First-principles data

crystal & symmetry & method & CIELAB lightness L* & redness (a*) & CIELAB b* (+ yellow, − blue) & C* \\
\hline
Cu$_{2}$Ga$_{2}$Ni$_{3}$ & C2/m, No. 12 & r²SCAN & 81 & 0.00 & 7 & 7 \\